First-principles data

We ran r2SCAN on BaZnSi (space group P6̄m2) and found that its reflectance (450 nm) is 39 %, its reflectance (550 nm) is 32 %, its reflectance (633 nm) is 43 % and its reflectance (650 nm) is 45 %.
We ran r2SCAN on Y₂SiB₃ (space group Fmmm) and found that its reflectance (450 nm) is 46 %, its reflectance (550 nm) is 42 %, its reflectance (633 nm) is 40 % and its reflectance (650 nm) is 39 %.
When Hf2NbTe2 (space group I4/mmm) is calculated with r2SCAN+rVV10, the reflectance (450 nm) is 41 %, the reflectance (550 nm) is 41 %, the reflectance (633 nm) is 39 % and the reflectance (650 nm) is 39 %.
When AlB2-type BaGa2 (space group P6/mmm) is calculated with r2SCAN, the reflectance (450 nm) is 44 %, the reflectance (550 nm) is 29 %, the reflectance (633 nm) is 33 % and the reflectance (650 nm) is 42 %.
We ran r2SCAN+rVV10 on Ca₇Sb₃N₂ (space group I4/mmm) and found that its reflectance (450 nm) is 29 %, its reflectance (550 nm) is 22 %, its reflectance (633 nm) is 18 % and its reflectance (650 nm) is 17 %.
We ran r2SCAN+rVV10 on La₆GeSi₂Br₃ (space group C2/m) and found that its reflectance (450 nm) is 35 %, its reflectance (550 nm) is 29 %, its reflectance (633 nm) is 29 % and its reflectance (650 nm) is 28 %.
We ran r2SCAN on Ti3MoPt (space group Cmcm) and found that its reflectance (450 nm) is 60 %, its reflectance (550 nm) is 63 %, its reflectance (633 nm) is 62 % and its reflectance (650 nm) is 63 %.
We ran r2SCAN on YPd15Sb4 (space group P4/mmm) and found that its reflectance (450 nm) is 57 %, its reflectance (550 nm) is 61 %, its reflectance (633 nm) is 63 % and its reflectance (650 nm) is 63 %.
We ran r2SCAN on LaAg₂Sn₂ (space group P2₁/m) and found that its reflectance (450 nm) is 52 %, its reflectance (550 nm) is 53 %, its reflectance (633 nm) is 54 % and its reflectance (650 nm) is 54 %.
We ran r2SCAN on ScPtGaGe (space group Amm2) and found that its reflectance (450 nm) is 51 %, its reflectance (550 nm) is 53 %, its reflectance (633 nm) is 55 % and its reflectance (650 nm) is 56 %.
We ran r2SCAN on Hf3ZrNi2 (space group Fmm2) and found that its reflectance (450 nm) is 53 %, its reflectance (550 nm) is 60 %, its reflectance (633 nm) is 62 % and its reflectance (650 nm) is 62 %.
We ran r2SCAN on Ba₂Pt₄CuSn₃ (space group P4̄m2) and found that its reflectance (450 nm) is 43 %, its reflectance (550 nm) is 54 %, its reflectance (633 nm) is 55 % and its reflectance (650 nm) is 55 %.
We ran r2SCAN on LaZrCu (space group Cmcm) and found that its reflectance (450 nm) is 61 %, its reflectance (550 nm) is 58 %, its reflectance (633 nm) is 56 % and its reflectance (650 nm) is 56 %.
When Sr2IrIn3 (space group P63/mmc) is calculated with r2SCAN, the reflectance (450 nm) is 51 %, the reflectance (550 nm) is 54 %, the reflectance (633 nm) is 52 % and the reflectance (650 nm) is 52 %.
We ran r2SCAN on ordered ZnGa₀.₂₅Al₁.₇₅ (space group P3̄m1) and found that its reflectance (450 nm) is 88 %, its reflectance (550 nm) is 86 %, its reflectance (633 nm) is 85 % and its reflectance (650 nm) is 85 %.
When Pd2Cu2Au (space group C2/m) is calculated with r2SCAN, the reflectance (450 nm) is 54 %, the reflectance (550 nm) is 59 %, the reflectance (633 nm) is 63 % and the reflectance (650 nm) is 64 %.